Task: estimate the r²SCAN+rVV10 result for amorphous Ge50Si20Se30 (remark: a learned potential made the glass).
Answer: S_vib(300 K) 4.04 k_B per atom and vibrational zero-point energy 35.8 meV/atom

Task: estimate the r²SCAN+rVV10 result for Sr2MgBiSb [Cmc21].
Answer: constant-volume heat capacity (Cv, 50 K) 61.0 J/(mol K), constant-volume heat capacity (Cv, 100 K) 97.5 J/(mol K), constant-volume heat capacity (Cv, 200 K) 116.0 J/(mol K), constant-volume heat capacity (Cv, 298 K) 120.5 J/(mol K), constant-volume heat capacity (Cv, 600 K) 123.5 J/(mol K) and constant-volume heat capacity (Cv, 1000 K) 124.5 J/(mol K)

Q: What does r²SCAN give for ScCr2Ga4 [I4/mmm]?
A: The energy above the convex hull is 29 meV/atom, the E_coh per atom is 3.50 eV per atom, the DOS(E_F) is 0.32 per eV per atom, the unrenormalised electronic heat capacity coefficient is 5.32 mJ/(mol K²) and the theoretical density is 6.42 g/cm^3.

Q: What does r²SCAN give for MgPtZn2 [I4/mmm]?
A: The energy above the convex hull is 4 meV/atom, the E_coh per atom is 3.13 eV per atom, the DOS(E_F) is 0.22 per eV per atom, the unrenormalised electronic heat capacity coefficient is 2.04 mJ/(mol K²), the theoretical density is 9.90 g/cm^3 and the formation energy E_f calculated with spin–orbit coupling (SOC) is -0.529 eV per atom.

Task: estimate the r²SCAN result for La2IrAgAu [P4/nmm].
Answer: energy above the convex hull 46 meV/atom, E_coh per atom 4.93 eV per atom, DOS(E_F) 0.55 per eV per atom, unrenormalised electronic heat capacity coefficient 6.50 mJ/(mol K²), theoretical density 10.22 g/cm^3 and formation energy E_f calculated with spin–orbit coupling (SOC) -0.656 eV per atom

Q: What does PET-OMAD-S (machine-learned potential) give for ordered ZrSi0.5Ge0.5O4 [I-4]?
A: The direction-averaged CLTE at 300 K is 4.883 ×10⁻⁶ K⁻¹, the Grüneisen parameter at 300 K is 1.134, the heat capacity at 300 K under constant pressure is 105.36 J/(mol K) and the entropy at 298.15 K is 89.28 J/(mol K).

When BiPdSe (P213) is measured, the density is 9.86 g/cm³ (padmaite).
Q: What does r²SCAN give for BiPdSe [P213]?
A: The energy above the convex hull is 0.0 meV/atom, the E_coh per atom is 3.38 eV per atom, the DOS(E_F) is 0.39 per eV per atom, the unrenormalised electronic heat capacity coefficient is 2.76 mJ/(mol K²), the theoretical density is 9.55 g/cm^3 and the formation energy E_f calculated with spin–orbit coupling (SOC) is -0.365 eV per atom.

Q: What does r²SCAN+rVV10, harmonic, at constant volume give for rocksaline MgWN2?
A: The C_v (r2SCAN, harmonic, T = 298 K) is 67.6 J/(mol K).

Task: estimate the r²SCAN+rVV10 result for amorphous Ta0.54Y0.29Zr0.17O2.12 (remark: a learned potential made the glass).
Answer: S_vib(300 K) 2.42 k_B per atom and vibrational zero-point energy 68.9 meV/atom

Q: What does r²SCAN+rVV10 give for Tl3Pu2VSe6 [C2/m]?
A: The energy above the convex hull is 28 meV/atom, the E_coh per atom is 4.14 eV per atom, the DOS(E_F) is 0.27 per eV per atom, the unrenormalised electronic heat capacity coefficient is 7.8 mJ/(mol K²), the theoretical density is 8.20 g/cm^3 and the formation energy E_f calculated with spin–orbit coupling (SOC) is -1.129 eV per atom.

Task: estimate the r²SCAN result for Mg2CuIn2 [Ibam].
Answer: energy above the convex hull 83 meV/atom, E_coh per atom 2.47 eV per atom, DOS(E_F) 0.39 per eV per atom, unrenormalised electronic heat capacity coefficient 4.65 mJ/(mol K²) and theoretical density 5.39 g/cm^3

Task: estimate the r²SCAN+rVV10 result for Cu2TaS4 [P-42m].
Answer: energy above the convex hull 108 meV/atom, E_coh per atom 4.76 eV per atom, DOS(E_F) 0.43 per eV per atom, unrenormalised electronic heat capacity coefficient 7.14 mJ/(mol K²), theoretical density 4.86 g/cm^3 and formation energy E_f calculated with spin–orbit coupling (SOC) -0.627 eV per atom

Task: estimate the PET-OMAD-S (machine-learned potential) result for MgZrO3 [R3c].
Answer: lowest ω_opt(Γ) (< 0 if imaginary) 189.8 cm^-1, direction-averaged CLTE at 300 K 8.042 ×10⁻⁶ K⁻¹, Grüneisen parameter at 300 K 1.312, heat capacity at 300 K under constant pressure 97.00 J/(mol K) and entropy at 298.15 K 85.10 J/(mol K)

Task: estimate the r²SCAN result for Mg2NbGa4 [I4/mmm].
Answer: energy above the convex hull 97 meV/atom, E_coh per atom 3.20 eV per atom, DOS(E_F) 0.36 per eV per atom, unrenormalised electronic heat capacity coefficient 6.02 mJ/(mol K²) and theoretical density 5.43 g/cm^3

Q: What does r²SCAN+rVV10, harmonic give for Ti10CuGa2Sb5 [Cm] (element: Sb)?
A: The r2SCAN first phonon gap ω_top/ω_bottom (no gap = 1) is 1.05, the zero-point energy (ZPE) calculated with r2SCAN is 35.7 meV/atom, the phonon entropy at 298 K calculated with r2SCAN is 536 J/(mol K), the mean vibration frequency of antimony atoms with the r²SCAN meta-GGA is 147 cm^-1, the r²SCAN average force constant of antimony is 179 N/m and the r2SCAN rms vibrational amplitude of Sb per Cartesian direction at 0 K is 0.0331 angstrom.

Task: estimate the r²SCAN result for La2Ag3Zn4Al [P-4m2].
Answer: energy above the convex hull 61 meV/atom, E_coh per atom 2.89 eV per atom, DOS(E_F) 0.67 per eV per atom, unrenormalised electronic heat capacity coefficient 15.9 mJ/(mol K²) and theoretical density 7.11 g/cm^3